Computed values

Q: What does DFT (r2SCAN) give for Ag1 Bi1 Cl4 in C2/c, monoclinic?
A: The magnetic moment per atom is 0.00 μB/atom.

Q: What does DFT (r2SCAN) give for Cu4 Ir5 Pt6 in P3m1, trigonal?
A: The magnetic moment per atom is 0.00 μB/atom.